DFT results

According to r2SCAN+rVV10, HfO₄V in I4̄m2 (with the lattice vectors of HfSnO₄) has a near-Fermi-level density of states (DOS, window half-width ≈ 0.2 eV) of 0.661 states/eV per atom, a DOS spin polarization near EF of 100 % and a largest local spin magnetic moment μ_spin of 1.166 Bohr magnetons.

According to PBEsol, Hf₃OTa in Pm3̄m (+3% [110] uniaxial strain) has a near-Fermi-level density of states (DOS, window half-width ≈ 0.2 eV) of 0.568 states/eV per atom, a strain-induced change in total energy of 9.802 meV/atom and a σ_uniaxial (tensile > 0) of 6.005 GPa.